DFT results

| crystal | symmetry | method | result |
|---|---|---|---|
| Sc2Mg3Ag2 | C2/m | r²SCAN | energy above the convex hull 64 meV per atom; cohesive energy 2.81 eV atom⁻¹; electronic density of states at the Fermi level N(EF) 0.68 per eV per atom; band-structure Sommerfeld coefficient γ_band 11.20 mJ/(mol K²); ρ 4.16 g cm⁻³ |
| monoclinic nickel palladium selenide Ni₃Pd₂Se₈ | C2/m | r²SCAN | energy above the convex hull 68 meV per atom; cohesive energy 3.54 eV atom⁻¹; electronic density of states at the Fermi level N(EF) 0.48 per eV per atom; band-structure Sommerfeld coefficient γ_band 14.8 mJ/(mol K²); ρ 6.85 g cm⁻³ |
| trigonal manganese scandium iridium oxide MnScIrO₆ | P-31c | r2SCAN+U | energy above the convex hull 159 meV per atom; electronic density of states at the Fermi level N(EF) 0.25 per eV per atom; band-structure Sommerfeld coefficient γ_band 5.31 mJ/(mol K²); ρ 6.87 g cm⁻³; DFT+SOC formation energy -1.932 eV atom⁻¹ |
| NiCu2Zn | C2/m | r²SCAN | energy above the convex hull 45 meV per atom; cohesive energy 3.56 eV atom⁻¹; electronic density of states at the Fermi level N(EF) 0.34 per eV per atom; band-structure Sommerfeld coefficient γ_band 3.24 mJ/(mol K²); ρ 9.02 g cm⁻³ |
| La3YSc3Se8 | R-3m | r2SCAN+rVV10 | energy above the convex hull 31 meV per atom; cohesive energy 5.51 eV atom⁻¹; electronic density of states at the Fermi level N(EF) 0.43 per eV per atom; band-structure Sommerfeld coefficient γ_band 15.2 mJ/(mol K²); ρ 5.59 g cm⁻³ |
| RbFeUS3 | Cmcm | r²SCAN | energy above the convex hull 0.0 meV per atom; cohesive energy 4.75 eV atom⁻¹; electronic density of states at the Fermi level N(EF) 0.35 per eV per atom; band-structure Sommerfeld coefficient γ_band 4.98 mJ/(mol K²); ρ 5.19 g cm⁻³; DFT+SOC formation energy -1.459 eV atom⁻¹ |
| tetragonal ZrRh₅Ga₄ intermetallic | P4/mmm | r²SCAN | energy above the convex hull 50 meV per atom; cohesive energy 5.19 eV atom⁻¹; electronic density of states at the Fermi level N(EF) 0.34 per eV per atom; band-structure Sommerfeld coefficient γ_band 8.0 mJ/(mol K²); ρ 10.28 g cm⁻³ |
| orthorhombic copper zinc antimonide CuZnSb₂ | Amm2 | r²SCAN | energy above the convex hull 129 meV per atom; cohesive energy 2.56 eV atom⁻¹; electronic density of states at the Fermi level N(EF) 0.29 per eV per atom; band-structure Sommerfeld coefficient γ_band 2.76 mJ/(mol K²); ρ 6.95 g cm⁻³; DFT+SOC formation energy 0.058 eV atom⁻¹ |
| orthorhombic Zr₆ZnIn₅ intermetallic | Cmmm | r²SCAN | energy above the convex hull 18 meV per atom; cohesive energy 4.37 eV atom⁻¹; electronic density of states at the Fermi level N(EF) 0.66 per eV per atom; band-structure Sommerfeld coefficient γ_band 18.6 mJ/(mol K²); ρ 7.69 g cm⁻³ |
| rhombohedral Mn₃S₈Te | R-3m | r2SCAN+rVV10 | energy above the convex hull 59 meV per atom; cohesive energy 3.67 eV atom⁻¹; electronic density of states at the Fermi level N(EF) 0.23 per eV per atom; band-structure Sommerfeld coefficient γ_band 6.5 mJ/(mol K²); ρ 3.81 g cm⁻³; DFT+SOC formation energy -0.537 eV atom⁻¹ |
| orthorhombic Ag₅Au₆Sn intermetallic | Immm | r²SCAN | energy above the convex hull 32 meV per atom; cohesive energy 3.23 eV atom⁻¹; electronic density of states at the Fermi level N(EF) 0.28 per eV per atom; band-structure Sommerfeld coefficient γ_band 7.9 mJ/(mol K²); ρ 14.26 g cm⁻³; DFT+SOC formation energy -0.051 eV atom⁻¹ |
| tetragonal strontium chromium oxide Sr₃Cr₂O₆ | I4/mmm | r2SCAN+U | energy above the convex hull 40 meV per atom; electronic density of states at the Fermi level N(EF) 0.018 per eV per atom; band-structure Sommerfeld coefficient γ_band 0.4 mJ/(mol K²); ρ 5.11 g cm⁻³ |